Computed values

Task: estimate the r2SCAN result for Mg₈Cu (No. 139).
Answer: interstitial electron count per f.u. 0.10

Task: estimate the r2SCAN result for Ba₅Sn₂Sb (No. 140).
Answer: interstitial electron count per f.u. 0.20

Task: estimate the r2SCAN result for Y₁₀Ga₃Si₃ (No. 189).
Answer: interstitial electron count per f.u. 0.05

Q: What does r2SCAN give for La12Ni6Te (Im-3)?
A: The interstitial electron count per f.u. is 0.45.

Task: estimate the r2SCAN result for Sc₁₃Zr₃ (No. 38).
Answer: interstitial electron count per f.u. 0.43

Task: estimate the r2SCAN+rVV10 result for Ca4SbS2 (Cmcm).
Answer: interstitial electron count per f.u. 0.34

Task: estimate the r2SCAN result for LaScAl (P4/nmm).
Answer: interstitial electron count per f.u. 0.05

Q: What does r2SCAN give for La₄MgCo (No. 216)?
A: The interstitial electron count per f.u. is 0.14.